First-principles data

Task: estimate the DFT-HSE06 result for TaRhPtCu in F-43m.
Answer: density of states within about 0.2 eV of the Fermi level 0.565 states/eV per atom and mean Fermi velocity 4.792 10⁵ m/s

Q: What does AM05 give for tetragonal AgCuCaSi₂ in #119?
A: The density of states within about 0.2 eV of the Fermi level is 0.288 states/eV per atom.

Task: estimate the WC result for tetragonal CoGe₂ in #140.
Answer: density of states within about 0.2 eV of the Fermi level 0.439 states/eV per atom

Task: estimate the DFT-PBEsol result for a (112̄0)-oriented surface of trigonal NiPdCo₆ in #156 (slab thickness = 3.8 Å).
Answer: density of states within about 0.2 eV of the Fermi level 1.377 states/eV per atom, spin polarisation near the Fermi level -72.26 % and largest spin moment on one atom 2.012 μB

Q: What does DFT-r2SCAN give for tetragonal BiSn₂Ca in #123?
A: The density of states within about 0.2 eV of the Fermi level is 0.514 states/eV per atom.

Task: estimate the SOGGA11 result for hexagonal WCoSb₂ in #194 (remark: doubtful).
Answer: density of states within about 0.2 eV of the Fermi level 0.554 states/eV per atom

Task: estimate the BEEF-vdW result for tetragonal Pt₆CrV in #123 (-1.5% equibiaxial strain in (001)).
Answer: density of states within about 0.2 eV of the Fermi level 1.004 states/eV per atom, spin polarisation near the Fermi level 52.12 %, largest spin moment on one atom 3.130 μB, energy relative to the unstrained cell 6.952 meV/atom and mean in-plane stress, positive in tension -4.968 GPa

Task: estimate the DFT-r2SCAN result for CaCoAlSi2 in I-4m2.
Answer: density of states within about 0.2 eV of the Fermi level 0.514 states/eV per atom

Q: What does DFT-PBEsol give for orthorhombic CoMn₅ in #38?
A: The density of states within about 0.2 eV of the Fermi level is 1.256 states/eV per atom.

Q: What does DFT-HSE06 give for hexagonal CoTi₆Se₂ in #189?
A: The density of states within about 0.2 eV of the Fermi level is 0.449 states/eV per atom.

Q: What does DFT (LDA) give for tetragonal In₅SbAs₄ in #139?
A: The density of states within about 0.2 eV of the Fermi level is 0.572 states/eV per atom.

Task: estimate the DFT-r2SCAN result for MoCo2NiSi5 in Cm (+1% uniaxial strain along [001], other dimensions held).
Answer: density of states within about 0.2 eV of the Fermi level 0.111 states/eV per atom, energy relative to the unstrained cell 1.303 meV/atom and uniaxial stress, positive in tension 3.198 GPa

Task: estimate the AM05 result for orthorhombic Rh₇Ge in #25.
Answer: density of states within about 0.2 eV of the Fermi level 1.265 states/eV per atom

Task: estimate the DFT-PBEsol result for rhombohedral Sc₂TeS in #166.
Answer: density of states within about 0.2 eV of the Fermi level 0.461 states/eV per atom, mean Fermi velocity 2.866 10⁵ m/s, shear modulus (Hill average) 47.66 GPa, Young's modulus (Hill average) 121.0 GPa, elastic constant C11 144.1 GPa and elastic constant C12 53.44 GPa

Task: estimate the DFT (LDA) result for rhombohedral V₂Mo₂C₃ in #160 (under an applied pressure of 16 GPa).
Answer: density of states within about 0.2 eV of the Fermi level 0.558 states/eV per atom

Task: estimate the DFT (LDA) result for cubic CdNi₄Y in #216 (-1% equibiaxial strain in (001)).
Answer: density of states within about 0.2 eV of the Fermi level 0.770 states/eV per atom